Computed values

Calculations on thortveitite-type Sc2Ge2O7 with DFT (LDA) (remark: doubtful: it includes the strain energy of another functional's geometry) yield an E_form of -2.88 eV per atom. With r2SCAN + SOC, we obtain for conduction-band electrons in PtSnSe4 in P2/m, #10 (remark: The undoped crystal's own electrons and holes change the coefficient by 10 μV/K or more up to 10¹⁸ per cm³ at 600 K and up to 10¹⁹ at 900 K, and the second set's often at heavier doping and lower temperature too. Those values hang on the gap, and on giving electrons and holes the same relaxation time. r2SCAN usually makes a gap too narrow. HSE06 gives these bands a gap of 0.86 eV) a peak τ-scaled power factor σS²/τ at 300 K of 27 ×10¹⁰ W/(m K² s), a peak τ-scaled power factor σS²/τ at 600 K of 60 ×10¹⁰ W/(m K² s) and a peak τ-scaled power factor σS²/τ at 900 K of 85 ×10¹⁰ W/(m K² s). With r2SCAN + SOC, we obtain for BiRuSe in P21/c, #14 (remark: The undoped crystal's own electrons and holes change the coefficient by 10 μV/K or more up to 10¹⁹ per cm³ at 600 K and up to 10²⁰ at 900 K, and the second set's often at heavier doping and lower temperature too. Those values, of which some even have their sign reversed, hang on the gap, and on giving electrons and holes the same relaxation time. r2SCAN usually makes a gap too narrow. HSE06 gives these bands a gap of 0.80 eV) an intrinsic Seebeck coefficient at 300 K of -8 μV/K, an intrinsic Seebeck coefficient at 600 K of -110 μV/K and an intrinsic Seebeck coefficient at 900 K of -144 μV/K. With r2SCAN+rVV10, we obtain for Rb2TlLaBr6 in P21/c, #14 a mean net atomic charge of Rb from Bader analysis of 0.86 e, a mean net atomic charge of Tl from Bader analysis of 0.69 e, a mean net atomic charge of La from Bader analysis of 2.01 e and a mean net atomic charge of Br from Bader analysis of -0.73 e.